Simulation summary

[r²SCAN+rVV10] trirutile MgTa₂O₆ (101) on top of PuBr3-type DyCl₃ (010): work of separation = 0.26 J/m², shortest distance across = 2.55 Å, interface dipole = 0.39 eV
[r²SCAN+rVV10] CaGdCuTeSe₂ (Cmcm, orthorhombic): sizes of spin moments (with spin-orbit coupling, Gd) = 6.96 μB
[DFT-HSE06] C₂H₇BaO₈P (P2₁/c, monoclinic): computed band gap = 6.8 eV
[DFT-r2SCAN] clinohedrite (CaZnSiO₄·H₂O): elastic constant (C46) = -2.2 GPa
[r²SCAN+U+rVV10 shifted to the HSE06 gap] CsLiFe₂Cl₈ (C2/m, monoclinic): refractive index at 589 nm (at 33° from a) = 1.80, refractive index at 589 nm (at 27° from b) = 1.81, refractive index at 589 nm (at 32° from c) = 1.83
[HSE06 with r²SCAN's spin-orbit shift] YOBr on ZrNBr: computed lower sheet's gap = 2.58 eV, computed upper sheet's gap = 5.89 eV
[r²SCAN shifted to the HSE06 gap] CmSeCl (Pnma): computed onset above band gap = 0.51 eV, onset of direct absorption at 10 per μm = 2.97 eV, direct absorption at 589 nm = 0.00 per μm, efficiency of an ideal solar cell 0.5 μm thick by direct absorption = 7.3 %
[DFT-r2SCAN] CeNi₄Ga (Cmmm, orthorhombic): energy of formation = -0.4 eV per atom
[DFT-r2SCAN] RbNdP4O12 (P21/c): hole mass (at 7° from a) = 18 m_e, hole mass (along b) = 38 m_e
[DFT-r2SCAN] Dy₂OS₂ (P2₁/c, monoclinic), at 600 K: frequency below which heat is carried in 100 nm grains (50%) = 53 cm-1, frequency below which heat is carried in 100 nm grains (90%) = 157 cm-1
[DFT-r2SCAN] Cu2MgIn2S5 (Cm), at 300 K: median free path (heat carriers) = 150 nm, median speed (heat carriers) = 2.4 km/s, median lifetime (heat carriers) = 54 ps
[DFT-r2SCAN] Na₂Cu₅Si₄O₁₄ (P1̄, triclinic): energy of formation = -2.0 eV per atom
[r²SCAN+U+rVV10] Tl₃CrBr₆ (P2₁/c, monoclinic): electron mass (along b) = 1.0 m_e, electron mass (at 5° from a) = 1.6 m_e, electron mass (at 5° from the normal to the ab plane) = 4.2 m_e
[r²SCAN+rVV10+SOC] Si₄CGe₃ (P4̄m2, tetragonal): energy of formation = 0.2 eV per atom
[PET-OMat-S (machine-learned potential)] PdNiSi (P4/nmm, tetragonal): bulk modulus = 184 GPa
[MACE-MPA-0+D3(BJ) (machine-learned potential)] YAsO₂S (P3m1, trigonal): energy of formation = -2.0 eV per atom